First-principles data

crystal & symmetry & functional & remark & result \\
\hline
WC-type MoN & No. 187 & MACE-MPA-0 (machine-learned potential) & - & unit cell volume 19.84 Å³; number of formula units Z 1 \\
intermetallic PdAu4Cu3Sn4 & No. 12 & DFT (PBE) & - & unit cell volume (Z = 2) 454.8 Å³ \\
Mg3STe2 & No. 44 & r2SCAN+rVV10 & - & unit cell volume 351.5 Å³; number of formula units Z 2 \\
NaCl-type DyAs & - & revPBE+D3 & - & unit cell volume (8 atoms) 186.9 Å³ \\
zinc titanium fluoride (ZnTiF6) & No. 148 & DFT (PBEsol) & - & unit cell volume (hexagonal axes, 24 atoms) 329.7 Å³; volume per atom 13.74 Å³ \\
intermetallic Sc2RhPtAl4 & No. 38 & DFT (r2SCAN) & - & unit cell volume (16 atoms) 274.9 Å³ \\
C3H6NSb & No. 15 & r2SCAN+D3(BJ) & doubtful & unit cell volume 1026 Å³; number of atoms in the cell 88 \\
cesium cadmium thallium chloride (CsCdTlCl6) & No. 149 & DFT (LDA) & - & unit cell volume 290.0 Å³; number of atoms in the cell 9 \\